Calculated properties

At the LDA+SOC level, MgBeSe2 (#156) shows a unit-cell volume (Z = 1) of 83.10 Å³. At the r²SCAN+rVV10 level, Cs2GeCl4 (#18) shows a conventional cell volume of 505.8 Å³ and a number of formula units Z of 2. According to HSEsol+SOC, Mg2CdY3Au2Ag (#38) has a conventional cell volume of 398.5 Å³ and a number of formula units Z of 2. According to rev-vdW-DF2, Pb2Sb2Te3 (#166) has a unit-cell volume (hexagonal axes, 21 atoms) of 788.3 Å³. At the rev-vdW-DF2 level, PF3 (Ama2) shows a cell volume V of 270.7 Å³ and a number of atoms in the cell of 16. According to DFT-r2SCAN, MgGeP2 (#115) has a unit cell volume (Z = 1) of 87.56 Å³. According to r²SCAN+rVV10, MgZrN2 (#166) has a conventional cell volume (hexagonal axes) of 136.6 Å³ and a number of atoms in the cell of 12. At the DFT-r2SCAN level, LaSi2 (#139) shows a cell volume V (6 atoms) of 157.0 Å³. At the r²SCAN+rVV10 level, NaLi(BF4)2 (#81) shows a unit cell volume of 184.3 Å³ and a number of formula units Z of 1. At the DFT-PBEsol level, Ta3VWCr (#44) shows a volume of the unit cell of 371.6 Å³, a number of atoms in the cell of 24 and a volume per atom of 15.48 Å³. At the MACE-MPA-0 (machine-learned potential) level, CuPt-ordered InGaP2 (#160) shows a unit-cell volume (hexagonal axes) of 286.6 Å³ and a number of atoms in the cell of 12. At the DFT-r2SCAN level, Rb2RhInH6 (#225) shows a volume of the unit cell (Z = 4) of 584.4 Å³ and a volume per atom of 14.61 Å³. At the DFT-r2SCAN level, Sr5Al5Bi (#187) shows a unit cell volume of 321.3 Å³ and a number of formula units Z of 1. According to mBEEF, K2SnHfSe4 (#10) has a volume of the unit cell (Z = 1) of 227.7 Å³. According to r²SCAN+rVV10, In2GeS (#122) has a volume of the conventional unit cell of 438.6 Å³ and a number of formula units Z of 4. At the r²SCAN+D3(BJ)-ATM level, stishovite (SiO2) (#136) shows a cell volume V of 46.49 Å³ and a number of atoms in the cell of 6. According to DFT-r2SCAN, ZnGeO3 (Pca21) has a cell volume (Z = 8) of 375.2 Å³. According to DFT-PBEsol, LiBeAs (#194) has a unit cell volume (Z = 2) of 89.13 Å³. According to DFT-HSE06, IrGeP (Pmn21) has a unit-cell volume of 94.13 Å³ and a number of atoms in the cell of 6. At the DFT-PBEsol level, Rh5Co7 (P3m1) shows a unit cell volume (12 atoms) of 143.9 Å³. At the CHGNet 0.3.0 (machine-learned potential) level, TaSi (Fm-3m) shows a unit cell volume (8 atoms) of 130.5 Å³. According to SevenNet-l3i5 (machine-learned potential), MnRu2PdCo2 (#99) (remark: not the ground state) has a cell volume V of 74.78 Å³ and a number of atoms in the cell of 6. At the DFT-r2SCAN level, NaNi2S2 (#164) shows a cell volume (Z = 1) of 77.90 Å³ and a volume per atom of 15.58 Å³. At the HSE12 level, LaInSiGe (#156) shows a unit cell volume (8 atoms) of 193.7 Å³ and a volume per atom of 24.22 Å³.